First-principles data

compound	space group	theory	mean ε2 over 800–2500 nm (interband only, no Drude term)
TbZnSn	#194	r2SCAN	18
MgPd<sub>2</sub>Ga<sub>2</sub>	#127	r2SCAN	35
Ti<sub>6</sub>Sn<sub>2</sub>C	#164	r2SCAN	40
Sc<sub>3</sub>Ag<sub>4</sub>Ge<sub>2</sub>	#189	r2SCAN	19
Sc2SbS	Pnma	r2SCAN	16
Hf<sub>3</sub>Nb<sub>2</sub>B<sub>6</sub>	#65	r2SCAN	23
ZrTiMn	#74	r2SCAN	44
Ag<sub>2</sub>CuInSe<sub>4</sub>	#121	r2SCAN	17
Au<sub>5</sub>Si	#1	r2SCAN	44
Y<sub>2</sub>PtSe	#63	r2SCAN	17
LaMgNiCd	#36	r2SCAN	29
Y<sub>3</sub>Rh<sub>2</sub>Sn	#123	r2SCAN	31
Sr<sub>4</sub>Pt<sub>3</sub>Ag	#25	r2SCAN	12
MgZr4Co5	P4/mmm	r2SCAN	28
Sc<sub>6</sub>GaAs<sub>2</sub>Se<sub>3</sub>	#12	r2SCAN	14
ordered Ta<sub>0.5</sub>Nb<sub>0.5</sub>Zn	#123	r2SCAN	25
Ti<sub>3</sub>RhIr<sub>2</sub>	#65	r2SCAN	18
TiTaRh2	P4/mmm	r2SCAN	44
V<sub>3</sub>Cr<sub>3</sub>Mn<sub>2</sub>	#47	r2SCAN	28
TiCuAl<sub>2</sub>	#123	r2SCAN	22
ScNb<sub>6</sub>Sn<sub>6</sub>	#191	r2SCAN	43
CaScCu<sub>2</sub>Si<sub>2</sub>	#164	r2SCAN	13
La2NiPd3Sb4	P-4m2	r2SCAN	31
Nb<sub>2</sub>Si	#62	r2SCAN	41
ScRhPdGa	#119	r2SCAN	22
Y<sub>2</sub>AlB<sub>2</sub>	#65	r2SCAN	20
monoclinic La2Ni4CuB4	C2/m	r2SCAN	25
Hf<sub>2</sub>Mo	#139	r2SCAN	35
K6Hg2O	Fm-3m	r2SCAN	13
MgRuP	#189	r2SCAN	20
La2Au2Si3	Cmcm	r2SCAN	29
Sc<sub>2</sub>SbTe	#194	r2SCAN+rVV10	13